First-principles data

According to r2SCAN+rVV10, amorphous Si55H45 at 1.650 g/cm³ (remark: a learned potential made the glass) has a harmonic specific heat at 100 K of 0.362 kJ/(kg K), a harmonic specific heat at 150 K of 0.550 kJ/(kg K), a harmonic specific heat at 200 K of 0.714 kJ/(kg K), a harmonic specific heat at 250 K of 0.846 kJ/(kg K), a harmonic specific heat at 300 K of 0.947 kJ/(kg K) and a harmonic specific heat at 400 K of 1.09 kJ/(kg K).
At the HSE06 level, potassium incorporated on the barium sublattice in BaNO3Cl (No. 62) (remark: further charges may be stable) shows a trap level E_t − E_v (−1/0) of 0.98 eV and a trap depth E_c − E_t (−1/0) of 3.91 eV.
According to r²SCAN, Ga3Fe20B6 (No. 225) has a net spin moment of 1.70 Bohr magnetons per atom.
At the HSE06 + SOC level, Ba3Al2P4 (C2/c) shows an undoped electrical conductivity over relaxation time along the best-conducting direction at 900 K of 0.00025 ×10¹⁸ per Ω m s, a σ_2/τ (undoped, 900 K) of 0.00011 ×10¹⁸ per Ω m s and a relaxation-time-normalized conductivity at 900 K (undoped, third-highest principal value) of 8.9e-05 ×10¹⁸ per Ω m s.
At the band alignment in G0W0 (on r2SCAN's bands) level, a (31-1)-oriented Ca2Ge3O8 surface (No. 12) shows a G0W0 ionization potential of the most stable surface of 8.69 eV and a surface G0W0 electron affinity of 2.72 eV.
According to MACE-MPA-0 (machine-learned potential), Hf3Co2Zn3 (P-62m) has a formation enthalpy of -0.33 eV atom⁻¹.
According to perturbation theory (r2SCAN), Mg3CdSb8 (C222) has an AMSET input high-frequency relative permittivity of 14.5.
At the r2SCAN with HSE06 band edges level, nickel incorporated on the tin sublattice in ilmenite-type zinc metastannate (remark: further charges may be stable) shows an unpaired-spin count for q = 0 of 0.00, an unpaired-spin count for q = -1 of 1 and an unpaired-spin count for q = -2 of 2.
At the r2SCAN + SOC level, holes in AlTa3C2 MAX phase (remark: The undoped crystal's own electrons and holes change the coefficient by 10 μV/K or more up to 10²⁰ per cm³ at 300 K, up to 10²¹ at 600 K and up to 10²¹ at 900 K, and the second set's often at heavier doping and lower temperature too. Those values, of which some even have their sign reversed, hang on the overlap, and on giving electrons and holes the same relaxation time. r2SCAN can close a real gap. HSE06 gives these bands no gap) shows a Seebeck coefficient S at T = 900 K and doping concentration 1e+18 cm⁻³ of -14 μV K⁻¹, a Seebeck coefficient S at T = 900 K and doping concentration 1e+19 cm⁻³ of -13 μV K⁻¹ and a Seebeck coefficient S at T = 900 K and doping concentration 1e+21 cm⁻³ of 66 μV K⁻¹.
According to r²SCAN, the 119Sn Mössbauer spectrum of SnTiMn2O6 (No. 146) has a chemical isomer shift of tin relative to SnO2 or CaSnO3 of 0.15 mm/s, a Sn quadrupole splitting of -0.22 mm/s, a V_zz at the Sn nucleus of 2.60 ×10²¹ V/m² and a Sn-site field-gradient asymmetry parameter of 0.00.
According to r2SCAN+rVV10, DySI (No. 59) (temperature: 300 K) has a κ_lat (a axis) of 3.4 W/(m K), a phonon thermal conductivity along b of 2.9 W/(m K) and a lattice thermal conductivity along the c axis of 0.44 W/(m K).
According to HSE06, Mg3N2 (P-3m1) (-1.5% biaxial strain in the (11-20) plane) has a lattice parameter along the a axis of 3.383 Å, a cell length c of 5.560 Å, a mass per unit volume of 3.003 g/cm^3, a mean NN distance of 2.101 Å, a minimum first-shell distance around Mg of 2.038 Å and a d_max from Mg to its first coordination shell of 2.409 Å. When unstrained Mg3N2 (body-centred cubic, Ia-3) is measured, the density is 2.71 g/cm³.
At the mBEEF level, ReMoS4 (No. 59) shows an electronic density of states near the Fermi level (within about 0.4 eV) of 0.420 states/eV per atom.
At the GFN1-xTB (tight binding) level, Ga6NP5 (P3m1) shows an atomic volume of 21.0 Å^3/atom.
At the r²SCAN level, Sr12MgZn5 (Immm) shows a formation enthalpy of -0.10 eV atom⁻¹.
At the r²SCAN level, cesium triborate (No. 19) (temperature: 300 K) shows a κ_lat (a axis) of 0.98 W/(m K) and a lattice thermal conductivity along the c axis of 1.2 W/(m K).
At the MACE-MPA-0 (machine-learned potential) level, Au5Nb (No. 65) (uniaxial [001] strain of -2.4%) (remark: doubtful: it relaxed to a cell whose proportions differ from the given one's by over 8%) shows a lowest zone-center optical phonon frequency (negative if imaginary) of 59.16 1/cm.
According to r²SCAN, ordered Hf2In0.5Al0.5 (No. 12) has an average Bader charge of Hf of 0.46 e, an average Bader charge of In of -1.01 e and an average Bader charge of Al of -0.81 e.
According to r²SCAN, TiAgF6 (No. 2) has an elastic stiffness constant C44 of 24.5 GPa, an elastic stiffness constant C55 of 27.9 GPa, an elastic stiffness constant C66 of 16.5 GPa, an elastic stiffness constant C14 of 13.0 GPa, an elastic stiffness constant C15 of 6.8 GPa and an elastic stiffness constant C16 of -3.4 GPa.
At the r2SCAN+rVV10 level, SbAs3 (No. 160) shows a bulk modulus B_0 of 44 GPa.
At the r2SCAN with HSE06 band edges level, Cl on O's site in ScAlO3 perovskite (Pnma) (site 4c at 0.46 0.25 0.62) (remark: further charges may be stable) shows an unpaired-spin count for q = +1 of 0.00 and an unpaired-spin count for q = 0 of 1.
According to r²SCAN, the Pt 4f core level of InPt9Hf2 (No. 123) (reference: platinum, in space group 225) has a binding energy with respect to E_F of 71.53 eV, a chemical shift of the core level of 0.46 eV, an initial-state contribution to the binding energy shift of -0.03 eV and a screening correction to the initial-state core-level shift of 0.49 eV.
At the r2SCAN with HSE06 band edges level, a calcium-on-yttrium antisite defect in Y2CaS4 (No. 62) (direct coordinates 0.39 0.25 0.92, Wyckoff symbol 4c) (remark: further charges may be stable) shows a trap level E_t − E_v (−1/0) of 0.30 eV and a trap depth E_c − E_t (−1/0) of 2.16 eV.
According to r²SCAN, Bi2SrF11 (No. 72) has an absolute value of the nuclear quadrupole coupling constant of bismuth of 282 MHz and a highest Bi NQR frequency of 46.9 MHz.
According to r2SCAN+rVV10, Pnma SrCaSn(001) on P42/mnm GeO2(101) has a d_min (film–substrate) of 2.17 Å.
According to r²SCAN, a random alloy of InP0.033N0.967 (No. 186) has a mixing energy of 17.7 meV/atom, an interaction parameter Ω of 1.096 eV per shared site, a mass per unit volume of 6.77 g/cm^3 and a relative excess volume V^E/V_Vegard of -0.1 %.
According to r²SCAN, Pt4W (No. 87) (remark: metallic, and in good metals electrons carry most of the heat) has a bulk modulus divided by modulus of rigidity of 2.60, a compressional wave velocity of 4.62 km/s, a sound velocity v_T (shear mode) of 2.33 km/s, a v_m of 2.61 km/s, a characteristic Debye temperature Θ of 314 K and a minimum lattice contribution to the thermal conductivity of 0.84 W/(m K).
At the HSE06 level, a (120)-oriented AgTeO5N surface (No. 60) (terminated by a half layer of Ag2O4 over O, O, Te, O, N, N, O, Te, O, O, Ag2O4 and O, from the bulk band edges) shows a surface ionisation energy of 6.98 eV.
At the HSE06 + SOC level, InAlSb2 (R3m) shows a Seebeck coefficient at zero doping and T = 600 K of -336 μV K⁻¹ and a Seebeck coefficient at zero doping and T = 900 K of -246 μV K⁻¹.
According to OFR2, Ti4CdC2P (P-6m2) (on the lattice of Ti4InC2P) has an electronic density of states near the Fermi level (within about 0.2 eV) of 0.586 states/eV per atom.
At the r2SCAN+rVV10 level, Y2ErK3Se6 (No. 12) shows a minimum Er–Se interatomic distance of 2.85 Å, a minimum Y–Se interatomic distance of 2.88 Å and a minimum K–Se interatomic distance of 3.26 Å.
At the M08-HX level, Sc2S2Te (No. 71) (+4.5% equibiaxial strain in (100)) shows a computed min. direct gap of 4.580 eV.